DFT results

CrTiVN3 (space group P-3m1) / LDA / net magnetic moment: 0.00 μB/formula unit
BaPoO3 (space group Pm-3m, cubic) / r²SCAN+rVV10 / magnetic moment: 0.00 μB/formula unit